Simulation summary

Na4OsH6 (R-3c, no. 167) by r2SCAN meta-GGA => cohesive energy with spin-orbit coupling 2.70 eV/atom
KTaN2 (I-42d, no. 122) by r2SCAN meta-GGA => cohesive energy with spin-orbit coupling 5.60 eV/atom
Ca5Ta4O15 (P-3m1, no. 164) by r2SCAN meta-GGA => cohesive energy with spin-orbit coupling 6.70 eV/atom
K3WOS3Cl (Pca2_1, no. 29) by r2SCAN+rVV10 => cohesive energy with spin-orbit coupling 4.33 eV/atom
CaHf2WO8 (Cmmm, no. 65) by r2SCAN meta-GGA => cohesive energy with spin-orbit coupling 6.92 eV/atom
Hf3O3N2 (Cm, no. 8) by r2SCAN meta-GGA => cohesive energy with spin-orbit coupling 7.45 eV/atom